DFT results

Task: estimate the DFT-r2SCAN result for HfZnSi2 (Pmma, no. 51).
Answer: ρ 7.33 g/cm³, decomposition energy (negative if stable) 53 meV/atom, atomization energy per atom 4.67 eV atom⁻¹ and density of states at the Fermi level 0.23 per eV per atom

Q: What does DFT-r2SCAN give for Li4Pd (C2/m, no. 12)?
A: The ρ is 2.72 g/cm³, the atomization energy per atom is 2.29 eV atom⁻¹ and the density of states at the Fermi level is 0.336 per eV per atom.

Task: estimate the r2SCAN+rVV10 result for a-Hf0.79Zr0.15Ba0.06O1.94 (remark: a learned potential made the glass).
Answer: mass density 8.55 g/cm³

Experiment gives MnO2 (I4/m) a density of 4230 kg/m³ (cryptomelane, α).
Task: estimate the r2SCAN+U result for alpha-MnO2.
Answer: ρ 4.27 g/cm³ and decomposition energy (negative if stable) 8 meV/atom

Task: estimate the DFT-r2SCAN result for NpMo6S8 (R-3, no. 148).
Answer: ρ 6.43 g/cm³, decomposition energy (negative if stable) -53 meV/atom, atomization energy per atom 5.17 eV atom⁻¹ and density of states at the Fermi level 0.38 per eV per atom

Task: estimate the DFT-r2SCAN result for Ba2MgRh (R3m, no. 160).
Answer: ρ 4.143 g/cm³, mean nearest-neighbour distance 3.047 angstrom, lattice parameter along the a axis 4.611 angstrom, c-axis lattice parameter 26.24 angstrom and average distance from the Rh site to its 3 nearest neighbors 2.662 angstrom

Q: What does r2SCAN+rVV10 give for amorphous silicon magnesium oxynitride (Mg/(Si+Mg) = 0.31, N/(N+O) = 0.64) (remark: a learned potential made the glass)?
A: The mass density is 2.90 g/cm³.

Q: What does DFT-PBEsol give for Y5ScFe2O2 (Amm2, no. 38) (remark: doubtful)?
A: The ρ is 5.782 g/cm³, the mean nearest-neighbour distance is 2.412 angstrom, the lattice parameter along the a axis is 8.659 angstrom, the b-axis length is 3.540 angstrom, the c-axis lattice parameter is 11.87 angstrom and the average distance from the Fe site to its 8 nearest neighbors is 2.836 angstrom.

Q: What does DFT-r2SCAN give for Mg2Pt3Ga (R-3m)?
A: The ρ is 11.74 g/cm³, the decomposition energy (negative if stable) is 46 meV/atom, the atomization energy per atom is 4.69 eV atom⁻¹ and the density of states at the Fermi level is 0.23 per eV per atom.

Q: What does DFT-r2SCAN give for Al2GeO5 (Imm2)?
A: The ρ is 4.41 g/cm³, the decomposition energy (negative if stable) is 38 meV/atom and the atomization energy per atom is 5.86 eV atom⁻¹.

Q: What does r2SCAN+rVV10 give for a-Se0.63Ge0.37 (remark: a learned potential made the glass)?
A: The mass density is 4.33 g/cm³.

Task: estimate the r2SCAN+rVV10 result for ordered W0.5Mo0.5Te2 (P-6m2, no. 187).
Answer: ρ 8.52 g/cm³, decomposition energy (negative if stable) 15 meV/atom and atomization energy per atom 4.26 eV atom⁻¹

Q: What does DFT-r2SCAN give for Mn2NF (C2/m, no. 12)?
A: The ρ is 5.07 g/cm³, the decomposition energy (negative if stable) is 154 meV/atom, the atomization energy per atom is 4.33 eV atom⁻¹ and the density of states at the Fermi level is 0.28 per eV per atom.

Q: What does r2SCAN+rVV10 give for amorphous Si52Ge34Al14 oxide (remark: a learned potential made the glass)?
A: The mass density is 2.886 g/cm³, the E-modulus is 64.523 GPa, the average number of nearest neighbors per cation is 4.024, the mean bond distance is 1.681 angstrom and the formation energy per atom (E_form) is -2.537 eV atom⁻¹.

Task: estimate the DFT-r2SCAN result for SrPdAu4 (P-6m2, no. 187).
Answer: ρ 13.13 g/cm³, mean nearest-neighbour distance 2.863 angstrom, lattice parameter along the a axis 5.611 angstrom, c-axis lattice parameter 4.555 angstrom and mean first-shell distance at the Au site 2.800 angstrom

Task: estimate the r2SCAN+rVV10 result for amorphous Si63Ba37 oxynitride with 51% N (remark: a learned potential made the glass).
Answer: mass density 4.086 g/cm³, E-modulus 77.668 GPa, average number of nearest neighbors per cation 5.185, mean bond distance 2.297 angstrom and formation energy per atom (E_form) -2.132 eV atom⁻¹

Q: What does DFT-r2SCAN give for Co2FeAl (P4/mmm, no. 123)?
A: The ρ is 7.30 g/cm³, the decomposition energy (negative if stable) is 34 meV/atom and the density of states at the Fermi level is 0.22 per eV per atom.

Task: estimate the DFT-r2SCAN result for AlZr3N2 (P6_3/mmc, no. 194).
Answer: ρ 6.11 g/cm³, decomposition energy (negative if stable) 46 meV/atom, atomization energy per atom 6.48 eV atom⁻¹ and density of states at the Fermi level 0.39 per eV per atom

Q: What does r2SCAN+U give for K2AgCoF6 (P-1, no. 2)?
A: The ρ is 3.96 g/cm³.

Task: estimate the DFT-r2SCAN result for Ta2Zn3Al14Ge (R-3m, no. 166).
Answer: ρ 5.29 g/cm³, decomposition energy (negative if stable) 134 meV/atom, atomization energy per atom 3.74 eV atom⁻¹ and density of states at the Fermi level 0.42 per eV per atom

Q: What does DFT-r2SCAN give for MoAlGe (P3_212, no. 153)?
A: The ρ is 7.26 g/cm³, the decomposition energy (negative if stable) is -12 meV/atom, the atomization energy per atom is 4.63 eV atom⁻¹ and the density of states at the Fermi level is 0.65 per eV per atom.

Task: estimate the DFT-r2SCAN result for LaMn4Ge6 (Cm, no. 8).
Answer: ρ 6.56 g/cm³

Task: estimate the DFT-PBEsol result for Cu2Ni3Se8 (C2/m, no. 12).
Answer: ρ 6.71 g/cm³, decomposition energy (negative if stable) 31 meV/atom and density of states at the Fermi level 0.44 per eV per atom

Task: estimate the DFT-r2SCAN result for TiGa2Sn2 (Immm, no. 71).
Answer: ρ 6.46 g/cm³, decomposition energy (negative if stable) 215 meV/atom, atomization energy per atom 3.45 eV atom⁻¹ and density of states at the Fermi level 0.46 per eV per atom

Q: What does DFT-r2SCAN give for Ce2GaAl4Si (Amm2, no. 38)?
A: The ρ is 5.085 g/cm³, the mean nearest-neighbour distance is 2.785 angstrom, the lattice parameter along the a axis is 4.497 angstrom, the b-axis length is 6.311 angstrom, the c-axis lattice parameter is 11.18 angstrom and the average distance from the Ce site to its 12 nearest neighbors is 3.149 angstrom.

Q: What does r2SCAN+rVV10 give for CsRbMgGeTe4 (I-4, no. 82)?
A: The ρ is 4.37 g/cm³, the decomposition energy (negative if stable) is 38 meV/atom and the atomization energy per atom is 3.02 eV atom⁻¹.

Task: estimate the DFT-r2SCAN result for Li2Sn3PbTe6 (C2/m, no. 12).
Answer: ρ 6.223 g/cm³, mean nearest-neighbour distance 3.032 angstrom, lattice parameter along the a axis 19.14 angstrom, b-axis length 4.362 angstrom, c-axis lattice parameter 8.863 angstrom and conventional unit cell angle β 104.4 deg

Task: estimate the DFT-r2SCAN result for Sr2Cu2O5 (Pbam).
Answer: ρ 5.75 g/cm³, decomposition energy (negative if stable) 53 meV/atom, atomization energy per atom 4.59 eV atom⁻¹ and density of states at the Fermi level 0.26 per eV per atom

Q: What does DFT-r2SCAN give for TiTa2V3N6 (P3m1, no. 156)?
A: The ρ is 9.406 g/cm³, the mean nearest-neighbour distance is 2.113 angstrom, the lattice parameter along the a axis is 2.839 angstrom, the c-axis lattice parameter is 16.35 angstrom and the average distance from the V site to its 6 nearest neighbors is 2.092 angstrom.

In the lab, VAs (Pnma) shows a density of 6.28 g/cm³.
Task: estimate the r2SCAN+rVV10 result for VAs (P6_3/mmc, no. 194).
Answer: ρ 6.47 g/cm³, atomization energy per atom 4.67 eV atom⁻¹ and density of states at the Fermi level 0.31 per eV per atom

Q: What does DFT-r2SCAN give for Ba(O2)3 (C2/c, no. 15)?
A: The ρ is 3.40 g/cm³, the decomposition energy (negative if stable) is 76 meV/atom and the atomization energy per atom is 3.56 eV atom⁻¹.

Task: estimate the DFT-r2SCAN result for Sc2TiO5 (Cm, no. 8).
Answer: ρ 3.55 g/cm³ and atomization energy per atom 6.93 eV atom⁻¹